With r2SCAN+rVV10 with HSE06 band edges, we obtain for P vacancy in Zn2Sn2As3P [C2] (remark: further charges may be stable) a number of unpaired spins in charge state 0 of 1 and a number of unpaired spins in charge state -1 of 0.00. Calculations on HfMoGe [Pnma, no. 62] with r²SCAN yield a hafnium 5d density of states at the Fermi energy per eV per hafnium atom of 0.40, a molybdenum 4d density of states at the Fermi energy per eV per molybdenum atom of 0.57, a germanium 4s density of states at the Fermi energy per eV per germanium atom of 0.006 and a germanium 4p density of states at the Fermi energy per eV per germanium atom of 0.074. With r2SCAN+rVV10, we obtain for tetragonal Cu2HgGeS4(001) deposited on cubic GaAs(100) a work of separation W_sep of 1.21 J m-2, a shortest interatomic distance across the interface of 2.34 Å and an interface dipole (ID) of -0.459 eV. Calculations on MnHfTaO6 [P42nm, no. 102] with r2SCAN+U yield an EFG Vzz (Mn) of -9.63 ×10²¹ V/m², an EFG asymmetry (Mn) of 0.25, a magnitude of e²qQ/h at the Mn site of 76.8 MHz, a max. NQR freq. (Mn) of 22.8 MHz, an EFG Vzz (Hf) of -18.9 ×10²¹ V/m² and an EFG asymmetry (Hf) of 0.13. Calculations on KBa4As3O [I4/mcm, no. 140] with r2SCAN+SOC yield a spin-splitting energy ΔE (VB) of 0.00 meV, a spin-splitting coefficient αVB of 0.00 eV Å, a spin splitting of the conduction band of 0.00 meV and a spin-splitting strength α in the conduction band of 0.00 eV Å. Calculations on CaPd5As2 [Immm] with r²SCAN yield a Pd 4d PDOS per atom integrated over occupied states of 9.2, a Pd 4d-band center vs. EF (occupied states) of -3.11 eV, an As 4s PDOS per atom integrated over occupied states of 1.6, an As 4s-band center vs. EF (occupied states) of -12.05 eV, an As 4p PDOS per atom integrated over occupied states of 3.7 and an As 4p-band center vs. EF (occupied states) of -4.53 eV. With r²SCAN, we obtain for Ti3MoN4 [Pm-3m, no. 221] a shear modulus of 167 GPa and a Young's modulus of 425 GPa. Calculations on V4ZnAlN2 [P-6m2, no. 187] with r²SCAN yield a shear modulus of 126 GPa, a Young's modulus of 303 GPa, a Poisson ratio of 0.21, a ρ_calc of 5.78 g/cm3, a modulus of hydrostatic compression of 172 GPa and an elastic anisotropy index Aᵁ of 0.06. With revTPSS, we obtain for TaNb4Ru5 [P2/m] an average DOS within approximately ±0.2 eV of the Fermi level of 0.674 states/eV per atom. Calculations on Sc2Sb on Si(110) with r2SCAN with HSE06 band edges (remark: this method failed its lab check) yield a Schottky barrier Φn of 0.35 eV and a Schottky barrier Φp of 0.77 eV. Calculations on CaRhAs [I4/mmm, no. 139] with r²SCAN yield an imaginary part of the interband dielectric function at 3 eV of 8.7 and an imaginary part of the interband dielectric function at 5 eV of 8.7. With r²SCAN, we obtain for the 119Sn Mössbauer resonance in SrEuCu2Sn4 [Amm2, no. 38] an average isomer shift relative to CaSnO3 or SnO2 of 1.95 mm/s.